Crystal; Space group; System; Functional; Mode-averaged phonon linewidth normalized by frequency at 300 K with the HSE06 hybrid functional [%]
Dy4HfMo3O14; R-3, #148; temperature: 300; Boltzmann equation in the hybrid HSE06; 13.0